Task: estimate the DFT (r2SCAN) result for InPd9Hf2 [P4/mmm, #123].
Answer: volume of the unit cell (Z = 1) 190.2 Å³ and volume per atom 15.85 Å³

Task: estimate the HSEsol result for alpha-Cr2Zr.
Answer: volume of the conventional unit cell (Z = 8) 415.7 Å³ and volume per atom 17.32 Å³

Task: estimate the HISS+SOC result for InHg2AgSe2S2 [Cm, #8].
Answer: conventional cell volume (16 atoms) 422.9 Å³ and volume per atom 26.43 Å³

Task: estimate the HISS result for PdNi3Nb4Ta4 [I4mm, #107].
Answer: volume of the conventional unit cell (Z = 2) 377.3 Å³ and volume per atom 15.72 Å³

Task: estimate the DFT (r2SCAN) result for Ni2Co2Ru [C2/m, #12].
Answer: conventional cell volume (10 atoms) 114.0 Å³

Q: What does SevenNet-l3i5 (machine-learned potential) give for ZnSr2N2 [Fmmm, #69]?
A: The unit cell volume (Z = 4) is 388.7 Å³.

Task: estimate the MS0 result for GaIr [R-3m, #166].
Answer: cell volume (hexagonal axes, 6 atoms) 83.85 Å³

Task: estimate the DFT (PBEsol) result for AlIn3N3Sb [Pmm2, #25].
Answer: conventional cell volume (Z = 1) 142.6 Å³